DFT results

At the PET-OMAD-S (machine-learned potential) level, ordered Ba<sub>2</sub>InTe<sub>2.5</sub>Se<sub>1.5</sub> (P1) shows a unit cell volume (14 atoms) of 479.8 Å³.
At the GGA-PBEsol level, HfSnO<sub>4</sub> (P4/mmm) shows a unit cell volume of 64.76 Å³ and a number of formula units Z of 1.
At the GGA-PBE level, Cu2CoAg (Pmmm) shows a conventional cell volume of 53.06 Å³, a number of atoms in the cell of 4 and a volume per atom of 13.27 Å³.
According to r²SCAN, BaNi<sub>2</sub>Pd<sub>3</sub> (P6/mmm) has a cell volume (6 atoms) of 106.6 Å³ and a volume per atom of 17.76 Å³.
According to r2SCAN+rVV10, BaCuN (C2/c) has a cell volume of 730.4 Å³ and a number of formula units Z of 12.
At the HSE level, LaPdAuZn (R3m) shows a unit cell volume (hexagonal axes) of 259.5 Å³ and a number of formula units Z of 3.
According to PET-OMat-S (machine-learned potential), UNi2Ge2 (I4/mmm) (remark: not the ground state) has a unit cell volume of 160.0 Å³, a number of formula units Z of 2 and a volume per atom of 16.00 Å³.
According to GGA-PBEsol, InGaO<sub>3</sub> (R3c) has a cell volume V (hexagonal axes) of 331.9 Å³, a number of atoms in the cell of 30 and a volume per atom of 11.06 Å³.
According to GGA-PBEsol, LiMn<sub>3</sub>O<sub>6</sub> (C2/m) has a volume of the conventional unit cell (Z = 2) of 213.5 Å³.
According to GGA-PBEsol, TiPtNiZn (F222) has a unit-cell volume (Z = 4) of 212.9 Å³.
At the SCAN level, FeSi-type PtAl shows a conventional cell volume (Z = 4) of 113.4 Å³ and a volume per atom of 14.18 Å³.
At the r2SCAN+rVV10 level, C<sub>36</sub>H<sub>20</sub>F<sub>4</sub>N<sub>10</sub>O<sub>8</sub> (P-1) shows a volume of the unit cell of 808.1 Å³ and a number of formula units Z of 1.
At the HSE level, Na2AgTlCl6 (R3) shows a volume of the conventional unit cell (hexagonal axes, 30 atoms) of 772.7 Å³.
According to HSE, TeSeO<sub>4</sub> (Ima2) has a unit cell volume (Z = 4) of 388.7 Å³ and a volume per atom of 16.19 Å³.
According to r²SCAN, Fe<sub>2</sub>Pd<sub>5</sub>Cu (I4/mmm) has a volume of the conventional unit cell (Z = 2) of 224.0 Å³.
According to MACE-MPA-0 (machine-learned potential), rock-salt gallium monotelluride (Fm-3m) has a unit cell volume (Z = 4) of 207.6 Å³ and a volume per atom of 25.95 Å³.
At the r2SCAN+D3(BJ) level, ZrMoS4 (P-6m2) shows a unit-cell volume (6 atoms) of 120.1 Å³.
At the r²SCAN level, CaNiSi<sub>3</sub> (I4mm) shows a cell volume of 159.3 Å³ and a number of formula units Z of 2.
According to DFT-LDA, NiTeSe (Pmn2<sub>1</sub>) has a unit cell volume (6 atoms) of 114.5 Å³ and a volume per atom of 19.09 Å³.
According to GGA-PBEsol, TaRuAgAl (F-43m) has a unit cell volume (Z = 4) of 247.5 Å³ and a volume per atom of 15.47 Å³.
According to GGA-PBEsol, Mo<sub>2</sub>CrPdN (P4/mmm) has a unit-cell volume of 62.85 Å³ and a number of formula units Z of 1.
According to PBE+D3(BJ), InGa<sub>3</sub>N<sub>2</sub>As<sub>2</sub> (Amm2) has a volume of the unit cell of 287.8 Å³ and a number of formula units Z of 2.
At the r2SCAN+rVV10 level, Rb<sub>3</sub>Mg<sub>2</sub>HgBi<sub>3</sub> (Cmme) shows a unit cell volume of 1269 Å³ and a number of atoms in the cell of 36.
According to HSEsol, BaYAgSe3 (Cmcm) has a unit cell volume (24 atoms) of 627.4 Å³.